Calculated properties

* Al7O3(PO4)5 (P1, triclinic): r²SCAN net magnetic moment per formula unit 0.00 μB
* KTaN2 (I-42d, tetragonal): r²SCAN net moment 0.00 μB/formula unit
* Ca4TiRuO8 (Cmmm, orthorhombic): HSE (remark: another spin order may be lower) magnetic moment 2.00 μB/formula unit
* Hf2P3Se (P4mm): r²SCAN magnetic moment 0.00 μB/formula unit
* Rb2MnCu3F10 (P-1, triclinic): PBE+U (remark: another spin order may be lower) magnetic moment 4.0 μB per formula unit
* Mg2NiZn2Ge (C2/m, monoclinic): HSE total magnetic moment per formula unit 0.00 μB
* LaTiN2 (Pmmn): r²SCAN net magnetic moment 0.00 μB per formula unit
* AgMnSe2 (P-3m1, trigonal): r²SCAN magnetic moment 4.0 μB per formula unit
* CaPdMn (Imma, orthorhombic): r²SCAN (remark: not the ground state) net moment per formula unit 3.78 μB
* BaS·2H2O (P4mm): r²SCAN+rVV10 magnetic moment 0.00 μB per formula unit
* Pd3SnO8 (Pmn21, orthorhombic): r²SCAN total magnetic moment 0.00 μB/formula unit
* Zn16Ti7SnO32 (C2, monoclinic): r²SCANh total magnetic moment 0.00 μB per formula unit